First-principles data

PET-OMat-S (machine-learned potential) predicts that Bi4SiS4 (space group Cc) has a unit cell volume of 1102 Å³ and a number of formula units Z of 4.

r²SCAN+rVV10 gives MnPd3 (space group Pm-3m, no. 221) a unit cell volume (4 atoms) of 58.83 Å³.

r²SCAN+rVV10 gives Pb2BiTe4 (space group R-3m) a unit cell volume (hexagonal axes, Z = 3) of 726.8 Å³.

PET-OMat-S (machine-learned potential) predicts that Ta2FeSi2 (space group P4/mbm, no. 127) has a volume of the unit cell (Z = 2) of 143.0 Å³.

PBE gives PdAu (space group I4/mmm, no. 139) a unit cell volume of 265.3 Å³ and a number of atoms in the cell of 16.

MACE-MPA-0 (machine-learned potential) predicts that CuSn5O6 (space group Cm, no. 8) has a conventional cell volume of 476.2 Å³, a number of atoms in the cell of 24 and a volume per atom of 19.84 Å³.

LDA predicts that BaGaGeH (space group P3m1, no. 156) has a unit cell volume (Z = 1) of 80.05 Å³ and a volume per atom of 20.01 Å³.

r²SCAN0 gives Heusler Co2FeGa a unit cell volume of 201.3 Å³ and a number of formula units Z of 4.

LDA predicts that rock-salt HfN has a volume of the unit cell (Z = 4) of 88.92 Å³.

LDA predicts that AgSbTe2 (space group Amm2, no. 38) has a volume of the conventional unit cell of 212.8 Å³ and a number of formula units Z of 2.

r2SCAN gives Fe3Al2Ge (space group P63/mmc) a unit cell volume of 157.0 Å³ and a number of formula units Z of 2.

r2SCAN gives Pr2BiO2 (space group I4/mmm, no. 139) a cell volume (Z = 2) of 230.7 Å³ and a volume per atom of 23.07 Å³.